We ran r2SCAN on NiCuBi (P4/nmm) and found that its formation energy is 0.10 eV atom⁻¹.

When BaCu2GeS4 (P3_121, no. 152) (+1.6% biaxial strain in the (0001) plane) is calculated with r2SCAN, the minimum optical phonon frequency ω_min at the Γ point (imaginary modes negative) is 47.43 cm⁻¹, the average ε∞ is 7.054 and the static refractive index n(0) averaged over directions is 2.656.

When a Hf substitutional on Ta in Cu3TaSe2S2 (Pmn2_1, no. 31) is calculated with the study of a defect (r²SCAN, against HSE06's band edges), the defect formation enthalpy at mid-gap EF under the growth conditions most favourable to the defect is -0.36 eV.

We ran r2SCAN on Ti4Fe (I4/mmm, no. 139) and found that its real part ε1 of the complex permittivity for 633 nm light is 6.5 and its imaginary part of the dielectric constant at a wavelength of 633 nm is 25.

When Cmc21 BaMgF4(010) on Cmcm Sr2Ta2O7(010) is calculated with r²SCAN+rVV10 with HSE06 band edges, the barrier height for holes going from BaMgF4 to Sr2Ta2O7 is -2.79 eV and the barrier height for electrons going from Sr2Ta2O7 to BaMgF4 is 2.32 eV.

We ran r²SCAN+rVV10 on melt-quenched amorphous Hf30.5Al3.4O66.1 (remark: a learned potential made the glass) and found that its electronic contribution to the dielectric constant is 4.22 and its total static dielectric constant is 18.5.

When Cr4Se5S3 (Cm) is calculated with HSE06 (remark: doubtful: it includes the strain energy of another functional's geometry), the energy of mixing ΔE_mix (reference states: CrS2 and CrSe2, both in space group P63/mmc) is 0.215 meV per atom.

When the (101) surface of CsSH (I4/m) (ending in H over CsS2H, from the bulk band edges) is calculated with HSE06, the surface ionization potential (IP) is 5.19 eV.

We ran G0W0+BSE on lead(II) zirconate (PbZrO3) (Cm, no. 8) and found that its refractive index at λ = 589 nm from the Bethe–Salpeter equation is 2.600. Measurements on PbZrO3 (Pbam) find a refractive index of 2.16 (at 589 nm, least principal value).

When the Re/CdZnTe2(001) interface is calculated with r2SCAN, the interfacial energy is 1.73 J m-2.

We ran r²SCAN+rVV10 on Bi3Te (Pmm2, no. 25) and found that its calculated bandgap is 0.00 eV. Experimentally, Bi3Te (phase not stated) has a band gap of 0 eV (a metal, no gap).

When YVRh2Sb2 (Pmn2_1, no. 31) is calculated with r2SCAN, the hole effective mass along [100] is 0.62 m0 and the hole eff. mass (c direction) is 1.0 m0.